Compound & Symmetry & System & Theory & Result \\
\hline
MnCrVS4 & Cm & - & r2SCAN & elastic stiffness C46 2.8 GPa \\
strontium zinc germanide SrZn$_{4}$Ge & #187 & (10-10) surface plane & r2SCAN & surface formation energy 0.73 J/m2 \\